Computed values

r2SCAN run on Ga6Sr5O14 [P21/c, No. 14], temperature: 300 K finished: median free path (heat carriers) = 10 nm, median speed (heat carriers) = 2.3 km/s, median lifetime (heat carriers) = 4.6 ps
r2SCAN run on MoO3 (molybdenum trioxide) [Pna21, No. 33], temperature: 300 K finished: median free path (heat carriers) = 6.1 nm, median speed (heat carriers) = 2.8 km/s, median lifetime (heat carriers) = 2.3 ps